crystal, symmetry, system, functional, cleaving energy [J/m^2]
WMoTe4, Pmn21, "sheet, 1 layer", PBE+D3(BJ), 0.57